Within PBEsol, K<sub>2</sub>CdSiSe<sub>4</sub> in I-42m, tetragonal is found to have a unit-cell volume of 504.9 Å³ and a number of formula units Z of 2. Sc<sub>2</sub>Te<sub>3</sub> in R-3m, rhombohedral was studied in LDA, where its unit-cell volume (hexagonal axes, 15 atoms) equals 409.7 Å³. SnSi4C5 in R3m was studied in PET-OMat-S (machine-learned potential), where its unit-cell volume (hexagonal axes) equals 348.2 Å³, its number of formula units Z equals 3 and its volume per atom equals 11.61 Å³. Within PET-OMat-S (machine-learned potential), CoGe in P6/mmm is found to have a unit-cell volume (Z = 3) of 83.51 Å³. CsCl-type CoFe was studied in PET-OMat-S (machine-learned potential), where its unit-cell volume (Z = 1) equals 22.95 Å³. tetragonal InTe was studied in r2SCAN, where its unit-cell volume equals 533.1 Å³ and its number of atoms in the cell equals 16. Within r²SCAN+rVV10, CuHg2AlTe4 in Pmn21 is found to have a unit-cell volume (16 atoms) of 490.2 Å³ and a volume per atom of 30.64 Å³. Within PET-OMat-S (machine-learned potential), bismuthinite (Bi<sub>2</sub>S<sub>3</sub>) in Pnma, orthorhombic is found to have a unit-cell volume (20 atoms) of 527.6 Å³. Within HSE06, ordered Pt<sub>5</sub>Al<sub>0.5</sub>Ga<sub>0.5</sub>As in I4/mmm, tetragonal is found to have a unit-cell volume (28 atoms) of 435.0 Å³ and a volume per atom of 15.53 Å³. Rh<sub>2</sub>HfAl in I4/mmm, tetragonal was studied in r2SCAN, where its unit-cell volume (Z = 2) equals 122.6 Å³. BaMgGe in P4/nmm, tetragonal was studied in LDA, where its unit-cell volume (Z = 2) equals 161.1 Å³. cubic CaGeO<sub>3</sub> perovskite in Pm-3m, cubic was studied in HSE06, where its unit-cell volume (Z = 1) equals 51.93 Å³. omega-WB<sub>2</sub> was studied in SevenNet-0 (machine-learned potential), where its unit-cell volume equals 111.3 Å³ and its number of atoms in the cell equals 12. MgHg<sub>4</sub>S<sub>5</sub> in I-4m2, tetragonal was studied in r2SCAN, where its unit-cell volume equals 506.3 Å³ and its number of formula units Z equals 2. WRh<sub>3</sub> in Pm-3m, cubic was studied in AM05, where its unit-cell volume (Z = 1) equals 55.59 Å³. Sc6N5 in C2/m was studied in PBEsol, where its unit-cell volume (Z = 2) equals 270.2 Å³.